Computed values

According to strained cells' levels (r2SCAN, without spin-orbit coupling), Cu2MgSnS4 [P-42m] has an electron DP constant of 3.3 eV.